Simulation summary

1. Sn2AuSb (R-3m): PET-OMat-S (machine-learned potential) (remark: without LO-TO splitting) highest Γ-point phonon frequency 108 cm-1
2. BiLi3S3 (R-3): r2SCAN calculated band-gap energy 2.80 eV
3. AlPdCe (P-62m): r2SCAN average atomic basin volume of cerium from Bader analysis 21.1 Å³, average atomic basin volume of palladium from Bader analysis 26.9 Å³, average atomic basin volume of aluminum from Bader analysis 15.2 Å³
4. FeY2B (R3m): r2SCAN+rVV10 modulus of rigidity (G) 21.0 GPa, Young's modulus E 56.4 GPa, Poisson ratio (ν) 0.34, ρ_calc 5.00 g/cc, bulk modulus −V(∂P/∂V) 59.3 GPa, universal elastic anisotropy (AU) 2.1
5. vertical WS2/Bi2Te3 heterostructure of monolayers: r2SCAN+rVV10 binding energy between the layers 15.2 meV/Å², van der Waals gap 3.54 Å, interface dipole energy 0.0256 eV
6. tetragonal yttrium dicarbide (I4/mmm), evaluated at temperature T = 600 K: r2SCAN median velocity of phonons carrying heat along the worst-conducting direction 2.2 km s⁻¹
7. SrZr0.5Sn0.5O3 (I4/mcm), random alloy: r2SCAN (remark: The cell didn't keep the structure that is given, since the atoms of one kind of site moved 0.34 Å together, so its values are those of a distorted form) energy of mixing -12.6 meV atom⁻¹, regular solution parameter Ω -0.252 eV per shared site, ρ_calc 5.88 g/cc, unit-cell volume increase over the Vegard value 0.1 %
8. elpasolite cesium lithium yttrium chloride (Fm-3m): r2SCAN+rVV10 average second-order on-site IFC of Cs atoms 26 N/m, average second-order on-site IFC of Li atoms 20 N/m, average second-order on-site IFC of Y atoms 176 N/m, average second-order on-site IFC of Cl atoms 55 N/m
9. rock-salt InN (Fm-3m), on the lattice of HfN: r2SCAN (remark: doubtful: two programs disagree under PBEsol) isotropic Poisson ratio (VRH) 0.283, polycrystalline longitudinal sound velocity 7.184 km s⁻¹
10. RhTi3Si3 (Cmcm): r2SCAN E_form -0.84 eV/atom
11. Lu4C7 (P21/c): r2SCAN volume 13.3 Å³/atom
12. SrMgSn (P4/nmm): r2SCAN Sr-4d N(EF) per eV per Sr atom 0.025, Sn-5s N(EF) per eV per Sn atom 0.00, Sn-5p N(EF) per eV per Sn atom 0.086
13. Ta3Nb3W4Mo4 (Amm2), Amm2 order with 67% unlike pairs: PET-OMat-S (machine-learned potential) wavenumber of the lowest-lying optical phonon at the Brillouin zone centre (negative if imaginary) 51.72 cm-1
14. BiYSr2O6 (R-3): r2SCAN volume 14.9 Å³/atom
15. TaRuSi (Pnma): r2SCAN E_form -0.70 eV/atom
16. ScYSr2Se4 (P2/m): r2SCAN+rVV10 modulus of rigidity (G) 41.2 GPa, Young's modulus E 102 GPa, Poisson ratio (ν) 0.24, ρ_calc 5.09 g/cc, bulk modulus −V(∂P/∂V) 65.1 GPa, universal elastic anisotropy (AU) 1.2